First-principles data

Cd on Ga's site next to Sn on Ga's site in wurtzite GaN in P63mc was studied in DFT-HSE06, where its binding energy Eb for (Cd_Ga–Sn_Ga) (q = +1) from Cd_Ga (q = 0) + Sn_Ga (q = +1) (energy released on pairing) equals 0.08 eV and its binding energy Eb for (Cd_Ga–Sn_Ga) (q = 0) from Cd_Ga (q = -1) + Sn_Ga (q = +1) (energy released on pairing) equals 0.45 eV.
NaCu4S4 in P-3m1 was studied in DFT-r2SCAN, where its C_abs/V of a small sphere in water (400–700 nm) equals 6.6 μm²/μm³ and its C_abs/V of a small sphere in water (700–1350 nm) equals 19 μm²/μm³.